| crystal | space group | system | functional | remark | result |
|---|---|---|---|---|---|
| AgZn2InS4 | I-4 | temperature: 300 | Boltzmann equation in r²SCAN | - | BTE-calculated mean phonon thermal conductivity κph at 300 K using the r²SCAN functional 3.83 W/(m K); smallest principal value of the lattice thermal conductivity tensor at 300 K from the Boltzmann transport equation with r²SCAN 3.26 W/(m K); κL,max/κL,min at 300 K (r2SCAN, BTE) 1.26; mean fractional phonon linewidth at T = 300 K from r²SCAN Boltzmann transport calculations 1.52 %; Wigner coherence term as a fraction of the total lattice thermal conductivity at 300 K (r2SCAN, Boltzmann transport) 2.40 % |
| tetragonal S4 Si1 Zn2 | I-4, #82 | temperature: 300 | Boltzmann equation in r²SCAN | - | BTE-calculated mean phonon thermal conductivity κph at 300 K using the r²SCAN functional 11.03 W/(m K); smallest principal value of the lattice thermal conductivity tensor at 300 K from the Boltzmann transport equation with r²SCAN 10.58 W/(m K); κL,max/κL,min at 300 K (r2SCAN, BTE) 1.06; mean fractional phonon linewidth at T = 300 K from r²SCAN Boltzmann transport calculations 1.11 %; Wigner coherence term as a fraction of the total lattice thermal conductivity at 300 K (r2SCAN, Boltzmann transport) 0.71 % |
| rhombohedral As1 Ga1 Ge1 Te1 | R3m, #160 | temperature: 300 | Boltzmann equation in r²SCAN+rVV10 | - | BTE-calculated mean phonon thermal conductivity κph at 300 K using the r²SCAN functional 17.07 W/(m K); smallest principal value of the lattice thermal conductivity tensor at 300 K from the Boltzmann transport equation with r²SCAN 2.27 W/(m K); κL,max/κL,min at 300 K (r2SCAN, BTE) 10.77; mean fractional phonon linewidth at T = 300 K from r²SCAN Boltzmann transport calculations 0.60 %; Wigner coherence term as a fraction of the total lattice thermal conductivity at 300 K (r2SCAN, Boltzmann transport) 0.15 % |
| orthorhombic Cr7 Rb6 Te10 | Amm2, #38 | temperature: 300 | Boltzmann equation in r²SCAN | without scattering by spins | BTE-calculated mean phonon thermal conductivity κph at 300 K using the r²SCAN functional 0.28 W/(m K); smallest principal value of the lattice thermal conductivity tensor at 300 K from the Boltzmann transport equation with r²SCAN 0.19 W/(m K); κL,max/κL,min at 300 K (r2SCAN, BTE) 1.77 |
| Sc2S3 | C2/m | temperature: 300 | Boltzmann equation in r²SCAN | - | BTE-calculated mean phonon thermal conductivity κph at 300 K using the r²SCAN functional 5.11 W/(m K); r2SCAN phonon thermal conductivity κph in the direction of poorest heat conduction at 300 K 2.33 W/(m K); lattice thermal conductivity anisotropy κ_max/κ_min at 300 K (r2SCAN) 3.5; mean relative phonon linewidth at 300 K (r2SCAN) 1.3 %; Wigner coherence term as a fraction of the total lattice thermal conductivity at 300 K (r2SCAN, Boltzmann transport) 6.01 % |
| monoclinic Mg2 O5 Te1 | C2/c, #15 | temperature: 300 | Boltzmann equation in r²SCAN | - | BTE-calculated mean phonon thermal conductivity κph at 300 K using the r²SCAN functional 10.42 W/(m K); r2SCAN phonon thermal conductivity κph in the direction of poorest heat conduction at 300 K 8.62 W/(m K); κL,max/κL,min at 300 K (r2SCAN, BTE) 1.58; mean fractional phonon linewidth at T = 300 K from r²SCAN Boltzmann transport calculations 1.47 %; Wigner coherence term as a fraction of the total lattice thermal conductivity at 300 K (r2SCAN, Boltzmann transport) 4.65 % |
| CdZn3Sb8 | C2 | temperature: 300 | Boltzmann equation in r²SCAN | - | BTE-calculated mean phonon thermal conductivity κph at 300 K using the r²SCAN functional 4.10 W/(m K); smallest principal value of the lattice thermal conductivity tensor at 300 K from the Boltzmann transport equation with r²SCAN 3.54 W/(m K); κL,max/κL,min at 300 K (r2SCAN, BTE) 1.25; mean fractional phonon linewidth at T = 300 K from r²SCAN Boltzmann transport calculations 1.12 %; Wigner coherence term as a fraction of the total lattice thermal conductivity at 300 K (r2SCAN, Boltzmann transport) 2.14 % |
| trigonal As4 Ca1 Ga4 La2 O2 | P-3m1, #164 | temperature: 300 | Boltzmann equation in r²SCAN | - | BTE-calculated mean phonon thermal conductivity κph at 300 K using the r²SCAN functional 7.21 W/(m K); r2SCAN phonon thermal conductivity κph in the direction of poorest heat conduction at 300 K 4.60 W/(m K); lattice thermal conductivity anisotropy κ_max/κ_min at 300 K (r2SCAN) 1.8; mean relative phonon linewidth at 300 K (r2SCAN) 1.2 %; Wigner coherence term as a fraction of the total lattice thermal conductivity at 300 K (r2SCAN, Boltzmann transport) 2.58 % |
| double perovskite Sr2AlTaO6 | - | temperature: 300 | Boltzmann equation in r²SCAN | - | BTE-calculated mean phonon thermal conductivity κph at 300 K using the r²SCAN functional 9.27 W/(m K); r2SCAN phonon thermal conductivity κph in the direction of poorest heat conduction at 300 K 9.30 W/(m K); κL,max/κL,min at 300 K (r2SCAN, BTE) 1.00; mean fractional phonon linewidth at T = 300 K from r²SCAN Boltzmann transport calculations 1.88 %; Wigner coherence term as a fraction of the total lattice thermal conductivity at 300 K (r2SCAN, Boltzmann transport) 7.51 % |
| tetragonal Ag2 Mg1 Sn1 Te4 | I-4, #82 | temperature: 300 | Boltzmann equation in r²SCAN | - | BTE-calculated mean phonon thermal conductivity κph at 300 K using the r²SCAN functional 1.29 W/(m K); smallest principal value of the lattice thermal conductivity tensor at 300 K from the Boltzmann transport equation with r²SCAN 1.25 W/(m K); κL,max/κL,min at 300 K (r2SCAN, BTE) 1.10; mean fractional phonon linewidth at T = 300 K from r²SCAN Boltzmann transport calculations 4.26 %; Wigner coherence term as a fraction of the total lattice thermal conductivity at 300 K (r2SCAN, Boltzmann transport) 5.52 % |
| In2Ga4O9 | C2/m | temperature: 300 | Boltzmann equation in r²SCAN | - | BTE-calculated mean phonon thermal conductivity κph at 300 K using the r²SCAN functional 11.70 W/(m K); smallest principal value of the lattice thermal conductivity tensor at 300 K from the Boltzmann transport equation with r²SCAN 8.96 W/(m K); κL,max/κL,min at 300 K (r2SCAN, BTE) 1.66; mean fractional phonon linewidth at T = 300 K from r²SCAN Boltzmann transport calculations 1.28 %; Wigner coherence term as a fraction of the total lattice thermal conductivity at 300 K (r2SCAN, Boltzmann transport) 4.57 % |